Compound & Symmetry & Method & Result \\
\hline
C1 Hf2 Mg1 & P6$_3$/mmc & SCAN & unit cell volume 143.1 Å³; number of atoms in the cell 8 \\
Ge1 Si1 & P6$_3$/mmc & GGA-PBEsol & unit cell volume 71.22 Å³; number of atoms in the cell 4 \\
Mo2 N3 V1 & R32 & PET-OMAD-S (machine-learned potential) & volume of the conventional unit cell (hexagonal axes) 169.1 Å³; number of atoms in the cell 18 \\
Al2 In3 S6 Sb1 & C2/m & HSE06 hybrid DFT & unit cell volume 528.7 Å³; number of atoms in the cell 24 \\
Cu6 In1 Y12 & Im$\bar{3}$ & r2SCAN meta-GGA & unit-cell volume 966.0 Å³; number of atoms in the cell 38 \\
La1 Os2 Si2 & I4/mmm & BEEF-vdW & volume of the conventional unit cell 180.4 Å³; number of atoms in the cell 10; volume per atom 18.04 Å³ \\
Hf4 Mo1 Ti1 & Amm2 & N12 & cell volume V 236.1 Å³; number of atoms in the cell 12 \\
Cu4 Mn1 Pd5 & P4/mmm & r2SCAN meta-GGA & conventional cell volume (Z = 1) 135.4 Å³ \\
Cd3 Hg1 O6 Zn2 & C2/m & PBEsol+D3 & unit-cell volume (Z = 2) 286.3 Å³; volume per atom 11.93 Å³ \\
Mg1 O2 Zn1 & R3m & SevenNet-l3i5 (machine-learned potential) & unit cell volume (hexagonal axes) 148.0 Å³; number of formula units Z 3 \\
Al3 As3 In1 Sb1 & Pm & r2SCAN meta-GGA & volume of the conventional unit cell 206.0 Å³; number of formula units Z 1 \\
La4 Mg1 Ru1 & F$\bar{4}$3m & r2SCAN meta-GGA & unit cell volume (Z = 16) 2939 Å³; volume per atom 30.61 Å³ \\